At the r²SCAN+rVV10 with HSE06 band edges level, the sulfur self-interstitial in TlNdS₂ (R3̄m) (under the most favorable growth conditions for the defect) (remark: further charges may be stable) shows a formation energy at the VBM for charge state 0 of 1.34 eV and a formation energy at the VBM for charge state -2 of 3.68 eV.